First-principles data

Calculations on a pair made of a Sr atom occupying a Hf lattice site and a Ba atom occupying a Hf lattice site in m-hafnium dioxide with HSE06 yield a metastable double acceptor level (2-/1-) above Ev of 1.35 eV, a metastable double acceptor level (2-/1-) below Ec of 4.34 eV, a metastable triple acceptor level (3-/2-) above Ev of 2.27 eV, a metastable triple acceptor level (3-/2-) below Ec of 3.42 eV, a metastable transition level (4-/3-) above Ev of 2.15 eV and a metastable transition level (4-/3-) below Ec of 3.54 eV.
Calculations on monoclinic AgAuS₄ (P2/c) (at 600 K) with r²SCAN yield a lattice thermal conductivity along the a axis within a single 100 nm grain of 0.86 W/(m K), a lattice thermal conductivity along the b axis within a single 100 nm grain of 0.40 W/(m K) and a phonon thermal conductivity in the c direction inside one 100 nm grain of 1.2 W/(m K).
Calculations on tetragonal Cu₃In₃Se₈Si (P-4) with r2SCAN+rVV10 yield a NN Si–Se separation of 2.30 Å, a NN Cu–Se separation of 2.40 Å and a NN In–Se separation of 2.60 Å.
Calculations on the (021) surface of KV4O10 (Cmcm) (ending in O (out of 3 O) over O) with r²SCAN yield a workfunction of 6.91 eV.
Calculations on the (10-14) surface of LuNb6Cl18 (R-3) (ending in Cl over Cl, Cl, Cl, Nb and Cl, from the bulk band edges) with r2SCAN+rVV10 yield a surface electron affinity χ of 5.58 eV.
With r²SCAN, we obtain for TlSe-type GaInTe₂ (I4/mcm) (+3% uniaxial strain along [100]) (remark: doubtful: the gap is so narrow that the bands may be crossed or inverted) a calculated direct band gap of 0.147 eV.
With HSE06, we obtain for amorphous AlSiON (23.4 at.% Al, 16.3 at.% Si, 45.9 at.% O and 14.5 at.% N) (remark: a learned potential made the glass) a calculated Eg including tail states of 4.536 eV.
With HSE03, we obtain for rhombohedral AgCoCu₃ (R3m) a calculated Eg of 0.00 eV.